Calculated properties

compound; symmetry; method; unit cell volume [Å³]; number of atoms in the cell
hcp cobalt; P63/mmc, #194; PET-OMat-S (machine-learned potential); 21.58; 2